Task: estimate the PBEsol+DMFT result for trigonal Sn2WMoS8 in #156.
Answer: highest long-lived on-site d-electron moment in the paramagnetic (PM) phase 0.000 μ_B, maximum short-time (τ = 0) d-shell moment 1.756 μ_B and quasiparticle mass enhancement 1.043

Q: What does PBEsol+DMFT give for rhombohedral FeCo2 in #160?
A: The highest long-lived on-site d-electron moment in the paramagnetic (PM) phase is 2.410 μ_B and the maximum short-time (τ = 0) d-shell moment is 2.712 μ_B.